| compound | space group | method | result |
|---|---|---|---|
| Sr$_{2}$Zn$_{4}$GeSi$_{3}$ | P$\bar{4}$m2 | DFT-r2SCAN | unit-cell volume 194.0 Å³; number of atoms in the cell 10 |
| Hg$_{3}$ZnSeTe$_{3}$ | Cm | DFT-HSE06 | conventional cell volume (16 atoms) 514.0 Å³ |
| CaO | P63/mmc | vdW-DF2 | volume of the conventional unit cell 69.58 Å³; number of atoms in the cell 4 |
| NaGeP | R3m | DFT-r2SCAN | unit cell volume (hexagonal axes) 193.8 Å³; number of atoms in the cell 9; volume per atom 21.54 Å³ |
| TaPdCu | P$\bar{6}$m2 | DFT-r2SCAN | conventional cell volume 43.89 Å³; number of formula units Z 1; volume per atom 14.63 Å³ |
| Yb(NO$_{3}$)$_{3}$ | P2$_{1}$/c | DFT-r2SCAN | unit cell volume (52 atoms) 650.5 Å³ |
| Rb3Te2Se | P3 | DFT-r2SCAN | volume of the unit cell (12 atoms) 544.5 Å³ |
| Rb | Fm-3m | DFT-r2SCAN | cell volume (4 atoms) 381.6 Å³; volume per atom 95.40 Å³ |
| ordered InP$_{0.75}$As$_{0.25}$ | I2$_{1}$2$_{1}$2$_{1}$ | PET-MAD-S 1.6+D3(BJ) (machine-learned potential) | unit-cell volume (32 atoms) 831.7 Å³ |
| ZrSSe | C2/m | PET-MAD-S 1.6+D3(BJ) (machine-learned potential) | unit cell volume (12 atoms) 290.3 Å³; volume per atom 24.19 Å³ |
| CaAuCuSi$_{2}$ | I$\bar{4}$m2 | DFT-r2SCAN | cell volume (Z = 2) 174.5 Å³; volume per atom 17.45 Å³ |
| K$_{2}$MoGe$_{2}$ | R$\bar{3}$ | DFT-r2SCAN | cell volume (hexagonal axes) 1318 Å³; number of formula units Z 9 |